With PBEsol, we obtain for L21 MnRu2Si (remark: in its own antiferromagnetic order) a magnetic moment per formula unit of 0.00 μB.